MgZn₂GaN₃ in R3m, No. 160 by DFT (r2SCAN) => mean atomic volume 11.1 A^3/atom
PdSnS in Pca21 by DFT (r2SCAN) => B/G ratio 2.06, vl 4.86 km/s, transverse acoustic velocity 2.64 km/s, average sound velocity 2.94 km/s, Debye temperature (ΘD) 325 K, minimal lattice thermal conductivity (k_min) 0.78 W/m-K
Sr2CaMoN4 in Pmn21 by DFT (r2SCAN) => mean atomic volume 18.4 A^3/atom
film of Fm-3m ZrC(100) on Pca2₁ ZrO₂(100) by r²SCAN+rVV10 (remark: this method failed a lab check: work of separation) => work of separation 1.90 J/m²
LaIrPt in P-6m2, No. 187 by DFT (r2SCAN) => mean interband ε″ (800–2500 nm) 21
PuRhPdAu in Pmmm, No. 47 by DFT (r2SCAN) => EFG tensor eigenvalue Vzz for Rh -8.80 ×10²¹ V/m², EFG tensor eigenvalue Vzz for Pd -9.63 ×10²¹ V/m², abs(CQ) for Pd 154 MHz, position of the highest-frequency peak in the palladium NQR spectrum 46.0 MHz
Ta₅Ru in P4/mmm, No. 123, (110) surface plane, t_film = 6.8 Å by rev-vdW-DF2 => work function Φ 4.92 eV
Cu₂HfTe₃ in C2/m, No. 12 by DFT (r2SCAN) => phonon band centre 120 cm^-1, ΘD from the first moment of the phonon DOS 230 K, largest phonon DOS gap 9 cm^-1, zero-point energy (ZPE) 22.3 meV per atom, isochoric specific heat capacity (298 K) 0.211 J/g·K